Within r²SCAN, K₂NaGeOF₅ in I4mm is found to have a ΔEf of -2.79 eV per atom.

CsBaInCl₆ in P-31c was studied in r2SCAN+rVV10, where its electric field gradient Vzz at Cl equals 10.7 ×10²¹ V/m², its η of the EFG at Cl equals 0.21, its absolute value of the nuclear quadrupole coupling constant of chlorine equals 21.1 MHz and its highest nuclear quadrupole resonance frequency of chlorine equals 10.7 MHz.

HfZr2S3Se3 in Cm (+0.8% biaxial strain in the (001) plane) was studied in HLE16 (remark: doubtful), where its electron effective mass equals 0.86 m₀.

Within r²SCAN, ThRhSn in P-62m is found to have a ρ (I ∥ a) at 300 K of 73 μΩ·cm and an electrical resistivity along the c axis at 300 K of 27 μΩ·cm.

The (001) surface of PdSiS₃ in C2/m (top layer S, then Si, from the bulk band edges) was studied in HSE, where its valence band maximum below the vacuum level equals 6.84 eV.

V₂IrC in R-3m was studied in r²SCAN, where its average V Bader charge equals 1.37 e, its average Ir Bader charge equals -0.99 e and its average C Bader charge equals -1.74 e.

AgCuScF₆ in C2/c (at 300 K) was studied in r²SCAN, where its lattice thermal conductivity κL in the a direction equals 1.2 W m-1 K-1, its lattice contribution to the b-axis thermal conductivity equals 1.2 W m-1 K-1 and its lattice thermal conductivity κl in the c direction equals 0.71 W m-1 K-1.

VW2Mo2 in R-3m was studied in r²SCAN, where its bare plasma frequency ωpl equals 6.95 eV, its Fermi-surface rms average of vF equals 8.08 ×10⁵ m/s, its product of resistivity and mean free path equals 8.56 ×10⁻¹⁶ Ω m², its plasma frequency along the direction where it is lowest equals 6.93 eV, its highest plasma frequency ωp in any direction equals 7.00 eV and its ρ × λ (best axis) equals 8.01 ×10⁻¹⁶ Ω m².

Fe3Ni in R-3m was studied in r²SCAN, where its ΔEf equals -0.04 eV per atom.

Within r²SCAN, AuGaS₂ in I-42d is found to have an electron effective mass of 0.08 m₀.

Within r²SCAN, Ca₂RhHfO₆ in P2₁/c (at 600 K) is found to have a median mean free path (MFP) of heat-conducting phonons of 21 nm, a median group velocity of heat-carrying phonons of 3.3 km/s and a thermal-conductivity-weighted median phonon lifetime of 5.4 ps.

Mo6Al7 in R-3m (+2% uniaxial strain along [0001]) was studied in r2SCAN+D3(BJ), where its calculated band gap equals 0.00 eV.

Within r²SCAN, Pd4Zn5Al in C2/m is found to have a ΔEf of -0.53 eV per atom.

Sc₃VO₆ in R-3 was studied in r2SCAN+U, where its net magnetization equals 0.20 μB/atom.

NiSi(100) film on Si(111) substrate, Ru on the Ni site at the interface (1.3×10¹⁴ per cm²) was studied in HSE (remark: an idealized interface; the same calculation in r2SCAN failed its lab check), where its change in the conduction-band Schottky barrier with dopant segregation (doped − undoped) equals 0.12 eV.

Sr2BiAlTe5 in Cmc21 was studied in r2SCAN+rVV10, where its incompressibility equals 36 GPa.

LaNi₂GaGe in P4/nmm was studied in r²SCAN, where its hyperbolic bandwidth equals 0.00 eV and its mean imaginary part of the interband dielectric function from 800 to 2500 nm equals 28.

CaTi(BO3)2 in R-3 was studied in r²SCAN, where its net magnetization equals 0.00 μB/atom.

Within r2SCAN+rVV10, the (213) surface of AgPN₂ in I-42d (remark: may be polar) is found to have a surface energy σ of 1.92 J/m².

MoRh₂Si in P4/mmm was studied in MS-PBEl, where its density of electronic states g(E) within roughly 0.4 eV on either side of the Fermi level equals 0.606 states/eV per atom.

V₄Ge₂C in Pbam was studied in r²SCAN, where its 44 component of the elastic stiffness tensor in Voigt notation equals 92.1 GPa, its 55 component of the elastic stiffness tensor in Voigt notation equals 134 GPa and its 66 component of the elastic stiffness tensor in Voigt notation equals 142 GPa.

Within r2SCAN+U, NiSiO₃ in C2/c (at 300 K) is found to have a phonon frequency at which cumulative κ_lat reaches 50% of the total of 83 cm⁻¹ and a phonon frequency at which cumulative κ_lat reaches 90% of the total of 284 cm⁻¹.

Within r²SCAN, Mg2SeTe in I-42d is found to have a min. optical phonon freq. at Γ (imag. as negative) of 67.61 cm⁻¹, a mean electronic dielectric constant ε∞ of 4.666, a long-wavelength index of refraction (isotropic average) of 2.160 and a double refraction (ne − no) of 0.003.

Within r2SCAN+rVV10, RbAsSe₃ in P2₁ is found to have a formation energy relative to the convex hull of 0.0 meV/atom, a cohesive energy (E_coh) of 2.99 eV per atom and a volumetric mass density of 4.24 g/cm³.